First-principles data

- AuCuSn8 [#21]: GGA-PBE conventional cell volume 507.8 Å³, number of atoms in the cell 20
- Cr2Ru3Rh3Zn4 [#47]: MACE-MPA-0 (machine-learned potential) conventional cell volume (12 atoms) 163.0 Å³
- TiSnS4 [#164]: r2SCAN+D3(BJ) conventional cell volume 126.6 Å³, number of atoms in the cell 6
- W3TiSi2C6 [P31m]: MACE-MPA-0 (machine-learned potential) conventional cell volume 143.1 Å³, number of atoms in the cell 12, volume per atom 11.93 Å³
- Sr2Zn3Al5 [#115]: GAM conventional cell volume 202.9 Å³, number of formula units Z 1
- La2YAlN [#123]: vdW-DF-cx conventional cell volume (5 atoms) 123.0 Å³
- Pt2NiZn [#65]: HSE12s (remark: doubtful: the cell isn't fully relaxed) conventional cell volume (8 atoms) 109.0 Å³, volume per atom 13.62 Å³
- Zr2Cd [I4/mmm]: r²SCAN conventional cell volume 133.5 Å³, number of atoms in the cell 6
- yttrium disilicate [#15]: r2SCAN+rVV10 conventional cell volume 529.3 Å³, number of atoms in the cell 44
- Al4SnO7 [#31]: r²SCAN conventional cell volume 325.0 Å³, number of formula units Z 2
- ordered Mo0.75W0.25 [#223]: HSE conventional cell volume (8 atoms) 126.0 Å³, volume per atom 15.75 Å³
- Sr2PtAgAs2 [P-6m2]: GGA-PBEsol conventional cell volume 142.2 Å³, number of atoms in the cell 6
- InSb3O6 [#4]: r2SCAN+rVV10 conventional cell volume 336.4 Å³, number of atoms in the cell 20
- pentaniobium trisilicide [#140]: GGA-PBEsol conventional cell volume (Z = 4) 505.6 Å³
- AlB3P4 [#44]: GFN1-xTB (tight binding) (remark: doubtful: it relaxed to a cell whose proportions differ from the given one's by over 8%) conventional cell volume 307.0 Å³, number of atoms in the cell 16
- PbMn13SeS13 [#1]: HSE conventional cell volume (28 atoms) 517.2 Å³
- Au9In4 [#215]: r²SCAN conventional cell volume 983.8 Å³, number of atoms in the cell 52, volume per atom 18.92 Å³
- KSb5S8 [#7]: LDA conventional cell volume (56 atoms) 1334 Å³, volume per atom 23.82 Å³
- PbAl2ZrO6 [#123]: MACE-MPA-0+D3(BJ) (machine-learned potential) conventional cell volume 103.1 Å³, number of atoms in the cell 10, volume per atom 10.31 Å³
- Ga4N2PAs [#121]: GGA-PBEsol conventional cell volume (Z = 2) 253.9 Å³, volume per atom 15.87 Å³
- Ti4PdCu [I422]: GGA-PBEsol conventional cell volume 187.4 Å³, number of formula units Z 2
- Ta2TiSnS8 [#2]: r2SCAN+D3(BJ) conventional cell volume (12 atoms) 250.0 Å³, volume per atom 20.83 Å³
- Li4Ta3NbO12 [#229]: LDA conventional cell volume 481.1 Å³, number of atoms in the cell 40, volume per atom 12.03 Å³
- In6GaAs7 [#160]: GGA-PBEsol conventional cell volume (hexagonal axes, 42 atoms) 1151 Å³
- MgCrRh2 [#225]: r²SCAN conventional cell volume (Z = 4) 224.8 Å³, volume per atom 14.05 Å³
- wulfenite (lead molybdate): r²SCAN conventional cell volume (24 atoms) 359.8 Å³
- BiTa2O6F [Imma]: r2SCAN+rVV10 conventional cell volume 567.6 Å³, number of atoms in the cell 40
- Co9Al2Ga [#71]: SOGGA conventional cell volume (Z = 2) 261.6 Å³
- Na3Ti3Mo4Si4N16 [#156]: r²SCAN conventional cell volume 317.1 Å³, number of atoms in the cell 30, volume per atom 10.57 Å³
- CdHgZn3S5 [#44]: Stillinger-Weber (force field) conventional cell volume 434.7 Å³, number of formula units Z 2
- TlScF6 [#148]: optB86b-vdW conventional cell volume (hexagonal axes, Z = 3) 356.9 Å³
- MnIrGe [#189]: r2SCAN+rVV10 conventional cell volume 133.8 Å³, number of formula units Z 3